La<sub>2</sub>CN<sub>3</sub>Cl (space group Cmmm, No. 65) was studied in DFT (r2SCAN), where its stiffness coefficient c<sub>11</sub> equals 111 GPa, its stiffness coefficient c<sub>12</sub> equals 55.1 GPa, its stiffness coefficient c<sub>13</sub> equals 49.0 GPa, its stiffness coefficient c<sub>22</sub> equals 146 GPa, its stiffness coefficient c<sub>23</sub> equals 55.2 GPa and its stiffness coefficient c<sub>33</sub> equals 129 GPa. Within GW (G0W0 from r2SCAN), NaHoSe2 (space group R-3m) (remark: 4f levels left out) is found to have a calculated min. direct gap of 4.44 eV, a quasi-particle pole strength at the valence band top of 0.79 and a quasi-particle pole strength at the conduction band bottom of 0.81. Within DFT-PBEsol, Cu<sub>2</sub>LaCaAs<sub>2</sub> (space group P-3m1, No. 164) (remark: without LO-TO splitting) is found to have a highest optical phonon frequency at Γ of 239 1/cm. Within hybrid DFT (HSE06), PdHfSi (space group Pnma, No. 62) is found to have a formation energy of -1.1 eV/atom. Holes in Sr2NI (space group R-3m) was studied in HSE06 + SOC (remark: The holes are so heavy that they may hop rather than move in bands, which the calculation assumes), where its Seebeck coefficient (1e+18 cm⁻³ doping, 600 K) equals 891 μV/K, its Seebeck coefficient (1e+19 cm⁻³ doping, 600 K) equals 693 μV/K, its Seebeck coefficient (1e+20 cm⁻³ doping, 600 K) equals 494 μV/K and its Seebeck coefficient (1e+21 cm⁻³ doping, 600 K) equals 296 μV/K. Ta<sub>7</sub>NdO<sub>19</sub> (space group P-6c2, No. 188) was studied in DFT (r2SCAN), where its highest infrared-active longitudinal optical mode frequency equals 990 1/cm. Within r2SCAN+rVV10, an orthorhombic GeSe(100)/tetragonal TeO<sub>2</sub>(100) stack is found to have a W<sub>sep</sub> of 0.61 J/m², a shortest interatomic distance across the interface of 1.90 angstrom and a potential step due to the interface dipole of 0.85 eV. HfSe<sub>2</sub>S (space group P2<sub>1</sub>/m, No. 11) was studied in r2SCAN+rVV10, where its calculated band gap equals 0.6 eV. NpScK<sub>2</sub>S<sub>4</sub> (space group P2/m, No. 10) was studied in r2SCAN+rVV10, where its b-axis electron effective mass equals 0.38 m0, its effective electron mass at 6° to the a direction equals 0.39 m0 and its conduction-band effective mass at 6° from the normal to the (001) plane equals 1.1 m0. RbLi2InBrCl5 (space group P1) was studied in DFT-PBEsol, where its volume equals 28 Å3/atom. GaPtRuMg (space group Pmmm, No. 47) was studied in DFT (r2SCAN), where its interband ε<sub>2</sub> at 3 eV equals 13 and its interband ε<sub>2</sub> at 5 eV equals 6.7. Within a dielectric-dependent hybrid + SOC, the β-Al<sub>0.75</sub>In<sub>0.5</sub>Ga<sub>0.75</sub>O<sub>3</sub>/β-Al<sub>0.75</sub>Ga<sub>1.25</sub>O<sub>3</sub> interface on β-Ga<sub>2</sub>O<sub>3</sub>(001) is found to have an E<sub>c</sub>(second layer) - E<sub>c</sub>(first layer) of 0.553 eV, a calculated E<sub>g</sub>(first layer) of 4.990 eV and a calculated E<sub>g</sub>(second layer) of 5.714 eV.